First-principles data

r²SCAN+rVV10 predicts that a TiSi₂(021) (Cmcm)/Ag₂F(01-11) stack has a separation work of 1.75 J m⁻², a minimum distance across the interface d_min of 1.70 Å and a ΔΦ (TiSi₂ relative to Ag₂F) of 0.138 eV.
PBEsol+DMFT at 600 K with a fixed double counting, paramagnetic gives LiMg₂Fe₃Te₆ in No. 162 (double counting: fixed, bands: pbesol, kelvin: 600) a DMFT spectral gap in the paramagnetic state of 0.0 eV, a maximum single-axis long-lived local moment of the paramagnetic phase from DMFT of 3.01 μ_B and a largest equal-time local moment ⟨m_z²⟩^(1/2) from dynamical mean-field theory (DMFT) of 3.12 μ_B.
HSE06+SOC gives CaPtGe₂ in No. 71 an undoped Seebeck coefficient at 300 K of -3 μV K⁻¹, an undoped Seebeck coefficient at 600 K of -6 μV K⁻¹ and an undoped Seebeck coefficient at 900 K of -9 μV K⁻¹.
r²SCAN gives LaAg₂O₄ in No. 88 (under biaxial strain of -1.5% in the (001) plane) an ε⊥ (normal to the (001) plane) of 1.177 %.
r²SCAN predicts that Fe₃Zn₄ in No. 139 has a width of the energy range where the principal components of Re ε differ in sign of 0.00 eV and an absorptive part ε2 of the interband dielectric function averaged from 800 to 2500 nm of 34.
HSE06 gives BaZnCd₆ in No. 123 (under biaxial strain of +2% in the (110) plane) a cell volume per atom of 27.1 Å³/atom.
r²SCAN gives a randomly mixed alloy of GaₓAl₁₋ₓAs (x = 0.891) in No. 216 a formation energy from the elements of -0.47 eV per atom.
r²SCAN+U gives BaV₆O₁₆ in No. 2 a volumetric mass density of 3.38 g cm⁻³ and a signed distance to the hull of all other phases (positive above) of 22 meV per atom.
r²SCAN predicts that V2RuGe in Ama2 has a cell volume per atom of 13.3 Å³/atom.
r²SCAN predicts that Ti₂Pd₃ in No. 63 has a superconducting gap Δ of 0.034 meV, a London length λL of 77 nm, a superconducting coherence length of 1300 nm, a Sommerfeld constant γ including the electron-phonon factor (1 + λ) of 11 mJ/(K² mol of formula units), a sum of the spin-up and spin-down DOS at the Fermi energy of 0.64 per eV per atom and an unscreened plasma energy ħω_pl of 3.0 eV.
PBE0 gives Ca on Zr's site next to Sc on Zr's site in monoclinic ZrO2 in P21/c (remark: the host may rearrange around Ca_Zr–Sc_Zr(0); the host may rearrange around Ca_Zr(0)) a binding energy of the complex for (Ca_Zr–Sc_Zr)⁰ formed from Ca_Zr⁰ + Sc_Zr⁰ (energy released on pairing) of 0.85 eV.
r²SCAN gives Sr₂Ag₄Al₃ in No. 69 a plasma energy of 4.44 eV, a vF,rms of 5.83 ×10⁵ m/s, a resistivity–mean free path product (ρλ) of 16.1 ×10⁻¹⁶ Ω m², a smallest intraband plasma frequency of 4.30 eV, a ħω_p (max) of 4.61 eV and an electrical resistivity times electron mean free path (ρ·λ) for transport along the best axis of 15.5 ×10⁻¹⁶ Ω m².
r²SCAN predicts that CsCuScF6 in Imma has a cell volume per atom of 16.6 Å³/atom.
r²SCAN+SOC predicts that CrO₃ in No. 62 has a valence-band spin splitting of 0.00 meV, a valence-band spin-splitting strength αv of 0.00 eV Å, a CB spin splitting of 0.00 meV and a coefficient α of the linear-in-k spin splitting in the conduction band of 0.00 eV Å.
r²SCAN gives Y2Cu2Sn in P4/mbm an ε″ (interband, 0.5 eV) of 46, an ε″ (interband, 0.75 eV) of 31, an ε″ (interband, 1 eV) of 36, an ε″ (interband, 1.25 eV) of 32, an ε″ (interband, 1.5 eV) of 21 and an ε″ (interband, 2 eV) of 16.
r²SCAN predicts that Ta₂WO₆ (001) in No. 136 (film 4.2 angstroms in thickness) has a N(E) within ~0.2 eV of EF of 0.697 states/eV per atom.